r²SCAN+rVV10 run on Fd-3m YIr2(110) on Pnma ScAlO3(001) (remark: this method failed a lab check: work of separation) finished: ideal work of separation (W_sep) = 2.02 J m-2
r²SCAN+rVV10 run on Pb (001) in contact with N-terminated TaN (112̄1) (ε-TaN structure) finished: separation work = 1.13 J m-2, work of adhesion W_ad (at most 2γ_metal) = 0.93 J m-2, equilibrium wetting angle θ_eq = 0 deg, equilibrium interfacial distance d_0 = 2.03 Å